orthorhombic magnesium zirconium oxide (Mg2ZrO4) (space group Imma) by r²SCAN → volume of the conventional unit cell 331.2 Å³, number of formula units Z 4
Ta2ZrSi6 (space group C222) by MS-B86bl → volume of the conventional unit cell 270.7 Å³, number of atoms in the cell 18
orthorhombic Ge2O3Sr (space group Cmcm) by r2SCAN+rVV10 → volume of the conventional unit cell 420.2 Å³, number of atoms in the cell 24
tetragonal yttrium palladium silicide (YPd2Si2) (space group I4/mmm) by r²SCAN → volume of the conventional unit cell 169.6 Å³, number of atoms in the cell 10
orthorhombic CoPd intermetallic (space group Pnma) by PBE → volume of the conventional unit cell (8 atoms) 106.7 Å³
rock-salt tin(II) sulfide by optB88-vdW → volume of the conventional unit cell (Z = 4) 207.7 Å³, volume per atom 25.96 Å³
orthorhombic hafnium tantalum niobium nitride (HfTaNbN3) (space group Imm2) by PET-OMat-S (machine-learned potential) → volume of the conventional unit cell 134.6 Å³, number of formula units Z 2
NiAgSn6 (space group R-3) by PBEsol → volume of the conventional unit cell (hexagonal axes, Z = 3) 565.3 Å³, volume per atom 23.56 Å³
zinc-blende InP (space group F-43m) by r²SCAN → volume of the conventional unit cell 205.3 Å³, number of atoms in the cell 8, volume per atom 25.66 Å³
monoclinic Ag2S3Sb2Te3 (space group Cm) by vdW-DF2 → volume of the conventional unit cell 666.0 Å³, number of atoms in the cell 20
rhombohedral calcium gold hydride (CaAuH3) (space group R3m) by SG4 → volume of the conventional unit cell (hexagonal axes) 178.3 Å³, number of formula units Z 3
monoclinic Au2Ba4PSb (space group P2/m) by PET-OMat-S+D3(BJ) (machine-learned potential) → volume of the conventional unit cell (8 atoms) 304.2 Å³, volume per atom 38.02 Å³